Cd₂F₇Pm in P-1 | r²SCAN+rVV10 | volume of the conventional unit cell (60 atoms): 763.2 Å³
indium phosphide | MACE-MPA-0 (machine-learned potential) | unit-cell volume: 213.8 Å³ | number of atoms in the cell: 8
Li₅Sn in Immm | DFT (r2SCAN) | cell volume (Z = 2): 212.8 Å³
In6Bi3Pt in Cm | hybrid DFT (HSE06) | cell volume V (20 atoms): 575.2 Å³
Ba₂H₂Se in P-3m1 | r²SCAN+D4 | unit cell volume: 135.9 Å³ | number of atoms in the cell: 5
BaO₂Sr in P4/mmm | hybrid DFT (HSE06) | cell volume V: 77.08 Å³ | number of formula units Z: 1 | volume per atom: 19.27 Å³
LaMnN₂ in Pmmn | DFT (r2SCAN) | conventional cell volume: 107.4 Å³ | number of atoms in the cell: 8 | volume per atom: 13.43 Å³
Cl₂HNa in C2/m | r²SCAN+rVV10 | unit-cell volume (Z = 2): 166.7 Å³ | volume per atom: 20.84 Å³
AuF₆Hg₂Ta in P-31m | r²SCAN+rVV10 | unit cell volume: 153.6 Å³ | number of atoms in the cell: 10 | volume per atom: 15.36 Å³
Al₂CoLu in Cmcm | PET-OMat-S (machine-learned potential) | cell volume: 270.6 Å³ | number of formula units Z: 4
Li₂O₆PdTe in R3 | DFT (r2SCAN) | unit cell volume (hexagonal axes): 324.6 Å³ | number of atoms in the cell: 30
CrIrCl6 in C2 | r²SCAN+U+rVV10 | volume of the conventional unit cell: 353.1 Å³ | number of atoms in the cell: 16
Sc₂Si₃ in Fdd2 | DFT (r2SCAN) | unit cell volume (Z = 8): 660.4 Å³ | volume per atom: 16.51 Å³
GePSb₃SiZn₂ in P1 | DFT (LDA) | volume of the conventional unit cell: 198.3 Å³ | number of atoms in the cell: 8
Tl5In3Te4 in P3m1 | DFT-PBEsol | unit cell volume (12 atoms): 386.9 Å³ | volume per atom: 32.24 Å³
Al₂F₂O₈Si₃ in Cm | DFT (r2SCAN) | volume of the conventional unit cell (Z = 2): 382.8 Å³
InO₄W in I4₁/a | CHGNet 0.3.0 (machine-learned potential) | unit cell volume: 612.8 Å³ | number of atoms in the cell: 48
GeHf₂O₂ in P-1 | DFT (r2SCAN) | cell volume V: 1211 Å³ | number of atoms in the cell: 80
Al₂CoTi in P4/mmm | DFT (r2SCAN) | cell volume V (Z = 1): 56.71 Å³ | volume per atom: 14.18 Å³
Pt₃Y₇ in P6₃mc | DFT (r2SCAN) | unit cell volume (20 atoms): 539.0 Å³
PtRhO4 in P2/m | DFT (r2SCAN) | cell volume (6 atoms): 63.42 Å³
WCoRh2 in Amm2 | DFT (r2SCAN) | volume of the unit cell: 214.6 Å³ | number of formula units Z: 4 | volume per atom: 13.41 Å³
alpha-GeSe in Pnma | r²SCAN+rVV10 | volume of the conventional unit cell: 189.2 Å³ | number of formula units Z: 4
Ba₃Lu₂O₇ in I4/mmm | DFT (r2SCAN) | unit-cell volume (Z = 2): 400.6 Å³
Ca2AgSbO6 in P21/m | DFT (r2SCAN) | volume of the unit cell (20 atoms): 255.6 Å³
NbGa2Al in I4/mmm | DFT (r2SCAN) | unit cell volume (8 atoms): 124.3 Å³
CrTa₇ in R-3m | DFT-PBEsol | volume of the unit cell (hexagonal axes): 405.0 Å³ | number of atoms in the cell: 24
bcc iron | DFT-PBE | unit-cell volume (2 atoms): 23.01 Å³ | volume per atom: 11.51 Å³
AcRhSi in P213 | DFT (r2SCAN) | volume of the unit cell: 277.8 Å³ | number of formula units Z: 4
Ag₂Au in P-3m1 | DFT (r2SCAN) | unit cell volume: 52.14 Å³ | number of atoms in the cell: 3 | volume per atom: 17.38 Å³
BaSF in C2/m | DFT-PBEsol | conventional cell volume: 263.3 Å³ | number of formula units Z: 4
AsN₉ in P2₁/c | r²SCAN+rVV10 | conventional cell volume (40 atoms): 544.0 Å³